DFT results

Crystal  Space group  Method  Result
Sr2Ca6Mn7TiO24  P1  r2SCAN+U shifted to the HSE06 gap  index of refraction at 589 nm for light polarized almost perpendicular to the ac-plane 2.91; 589 nm refractive index along an indicatrix axis inclined at 12° to a 3.13; refractive index (589 nm, 13° from c) 3.15
Na3RhH6  Pnma  r2SCAN shifted to the HSE06 gap  a-axis refractive index at 589 nm 1.87; refractive index nb at 589 nm 1.86; nc(589 nm) 1.84
orthorhombic K2LiP  Cmcm  r2SCAN+rVV10 shifted to the HSE06 gap  a-axis refractive index at 589 nm 2.84; refractive index nb at 589 nm 2.85; nc(589 nm) 2.85
monoclinic C16H6CoN10  P2_1/c  r2SCAN+rVV10 shifted to the HSE06 gap  589 nm refractive index along an indicatrix axis inclined at 39° to a 1.58; refractive index nb at 589 nm 1.82; refractive index (589 nm, 14° from c) 1.85